Calculations on a 2D form of GaInS2 (two layers, turned 180°, S over In) with HSE06@PBE (remark: doubtful) yield an electron affinity of 4.63 eV.
With HSE06@PBE, we obtain for the (010) surface of Al2InGa2P3As2 (Cm) (8.0 Å film) a surface electron affinity of 3.77 eV.
With HSE06, we obtain for the (111) surface of diamond cubic Si (Fd-3m) (19.0 Å film, hydrogen-capped) a surface electron affinity of 3.59 eV.
With rev-vdW-DF2, we obtain for a 2D form of WSe2 (two layers, turned 180°, Se over a hollow) an electron affinity of 3.84 eV.